* Al1 F6 Y1 (No. 225): r2SCAN meta-GGA unit-cell volume 502.4 Å³, number of formula units Z 4
* Ge1 Ta1 Ti1 (No. 59): r2SCAN meta-GGA unit-cell volume (6 atoms) 101.9 Å³
* Ag1 Au4 La2 Pb1 (No. 166): DFT (PBE) unit-cell volume (hexagonal axes, 24 atoms) 575.7 Å³, volume per atom 23.99 Å³
* Ge1 O1 Se2 Sr1 (No. 19): r2SCAN meta-GGA unit-cell volume 498.4 Å³, number of formula units Z 4
* Zr2Ir3Cd2 (R-3m): DFT (PBEsol) unit-cell volume (hexagonal axes) 387.7 Å³, number of formula units Z 3
* Ca2Y3Co5C5 (P42): r2SCAN meta-GGA unit-cell volume (30 atoms) 466.8 Å³, volume per atom 15.56 Å³
* Fe1 Ga5 Rh6 (No. 65): r2SCAN meta-GGA unit-cell volume (24 atoms) 323.3 Å³
* Ba2AuBi2 (C2/m): r2SCAN+rVV10 unit-cell volume (Z = 4) 720.0 Å³
* NiAu (P4/nmm): EAM (force field) (remark: doubtful: it relaxed to a cell whose proportions differ from the given one's by over 8%) unit-cell volume 56.13 Å³, number of atoms in the cell 4
* Mn3 O12 Sr1 V4 (No. 204): MACE-MPA-0 (machine-learned potential) unit-cell volume 435.1 Å³, number of formula units Z 2
* Ba3 Nb16 O23 (No. 65): r2SCAN meta-GGA unit-cell volume (84 atoms) 1091 Å³
* Co2 Mo1 Ni1 (No. 119): PET-OMat-S (machine-learned potential) unit-cell volume 93.44 Å³, number of atoms in the cell 8, volume per atom 11.68 Å³
* perovskite NdCrO3: r2SCAN+U unit-cell volume (Z = 4) 231.0 Å³
* S1 Se2 Zn3 (No. 156): DFT (PBEsol) unit-cell volume 127.7 Å³, number of atoms in the cell 6, volume per atom 21.28 Å³
* Al6 Cu1 Ge1 La2 (No. 99): WC unit-cell volume (10 atoms) 197.6 Å³
* Ni1 Zn13 (No. 12): MACE-MPA-0 (machine-learned potential) unit-cell volume 406.6 Å³, number of formula units Z 2
* Ge1 Li2 Te6 W1 (No. 146): DFT (PBEsol) unit-cell volume (hexagonal axes, 30 atoms) 770.6 Å³
* H2 Rb2 Te1 (No. 15): r2SCAN meta-GGA unit-cell volume 623.7 Å³, number of atoms in the cell 20
* Cu2 Li1 O3 (No. 59): r2SCAN meta-GGA unit-cell volume (Z = 2) 115.7 Å³, volume per atom 9.640 Å³
* Ge2 In2 La2 O1 (No. 139): SevenNet-0 (machine-learned potential) unit-cell volume (Z = 2) 341.6 Å³
* delafossite CuAlO2 (No. 166): HISS unit-cell volume (hexagonal axes, 12 atoms) 118.3 Å³, volume per atom 9.855 Å³
* Br4 K2 Na1 Tl1 (No. 65): MACE-MPA-0 (machine-learned potential) unit-cell volume (16 atoms) 567.0 Å³
* Y2V2O7 (Fd-3m): r2SCAN meta-GGA unit-cell volume (Z = 8) 1000 Å³
* Bi2 Se2 Sn1 Te2 (No. 44): r2SCAN meta-GGA unit-cell volume 462.0 Å³, number of atoms in the cell 14